Simulation summary

According to r2SCAN, Sc$_2$Nb$_3$Ge$_4$ in P2$_1$/c has a V/N of 17.6 Å^3/atom.